DFT results

Ir3TiY2Si4 (P-4m2) by DFT-r2SCAN → unit-cell volume 170.6 Å³, number of atoms in the cell 10, volume per atom 17.06 Å³
AlWN2 (Cm) by DFT-PBE → unit-cell volume (24 atoms) 231.4 Å³
TaNaRb2S4 (P-1) by r2SCAN+rVV10 → unit-cell volume 469.9 Å³, number of formula units Z 2
MoSi2-type PdTi2 (I4/mmm) by optB86b-vdW → unit-cell volume 94.65 Å³, number of atoms in the cell 6
MnAsO4 (manganese(III) arsenate) (C2/c) by r2SCAN+U+rVV10 → unit-cell volume 278.2 Å³, number of atoms in the cell 24
CuAu-ordered InGaSb2 (P-4m2) by DFT-PBEsol → unit-cell volume 126.2 Å³, number of formula units Z 1, volume per atom 31.56 Å³
VB4 (Immm) by DFT-PBEsol → unit-cell volume (Z = 2) 77.16 Å³
NaPF6·H2O (Pnna) by DFT-r2SCAN → unit-cell volume 495.0 Å³, number of formula units Z 4, volume per atom 11.25 Å³
CdPbSSe (Pmm2) by DFT-r2SCAN → unit-cell volume (4 atoms) 128.4 Å³
ordered Mg0.25Cd0.75B2 (P6/mmm) by SevenNet-0 (machine-learned potential) → unit-cell volume 128.9 Å³, number of atoms in the cell 12
Al2Si2SO5 (Cm) by DFT (LDA) → unit-cell volume (Z = 2) 231.1 Å³
HfY2Si (I4/mmm) by DFT-r2SCAN → unit-cell volume 416.2 Å³, number of atoms in the cell 16, volume per atom 26.01 Å³
IrCdBa2O6 (Fm-3m) by DFT-r2SCAN → unit-cell volume (Z = 4) 578.4 Å³
CaMgAgLa (F-43m) by PET-OMat-S (machine-learned potential) → unit-cell volume (16 atoms) 460.1 Å³, volume per atom 28.75 Å³
GaIn3B2P6 (P3m1) by DFT-r2SCAN → unit-cell volume 239.6 Å³, number of formula units Z 1
SnGeS2 (Cm) by DFT (LDA) → unit-cell volume 168.1 Å³, number of formula units Z 2